DFT results

When Cs$_{4}$SbBr (C2/c, No. 15) is calculated with r²SCAN+rVV10, the nearest-neighbour Cs–Br distance is 3.63 Å and the nearest-neighbour Cs–Sb distance is 3.80 Å.
When ScCo$_{4}$B$_{4}$ (P4$_{2}$/nmc, No. 137) is calculated with DFT-r2SCAN, the B–B nearest-neighbor distance is 1.74 Å, the nearest-neighbour Co–B distance is 2.01 Å and the nearest-neighbour Sc–Co distance is 2.74 Å.
We ran DFT-r2SCAN on Cs$_{2}$Co$_{3}$(N$_{3}$)$_{8}$ (P2$_{1}$/c, No. 14) and found that its N–N nearest-neighbor distance is 1.15 Å, its nearest-neighbour Co–N distance is 2.03 Å and its nearest-neighbour Cs–N distance is 3.15 Å.
We ran DFT-r2SCAN on La$_{2}$MgGa (P4/mmm, No. 123) and found that its nearest-neighbour La–Ga distance is 3.25 Å and its nearest-neighbour La–Mg distance is 3.47 Å.